- La$_2$Ti$_2$O$_5$S$_2$ in I4/mmm, V$_{\mathrm{O}}$ center, site 8g at 0 0.5 0.09: r2SCAN with HSE06 band edges (remark: further charges may be stable; By its imaginary polar vibration the perfect crystal would distort at 0 K, and these numbers are for the undistorted form) ZPL energy for hole capture by the +1 charge state 1.83 eV, relaxation energy for hole capture in charge state +1 0.63 eV, average vibrational quantum for hole capture by a center of charge +1 73 meV, lower bound on the Huang–Rhys factor S for hole capture in charge state +1 8.7, classical NMP hole-capture barrier (initial charge state +1) 0.57 eV, PL peak position for radiative hole capture by the +1 charge state 1.20 eV
- LuPtP in P-6m2, (11-20) surface, 8.1 Å film: r2SCAN average nearest-neighbor distance 2.496 Å, extent of the slab's atomic coordinates along the surface normal 6.188 Å, shortest nearest-neighbor distance 2.282 Å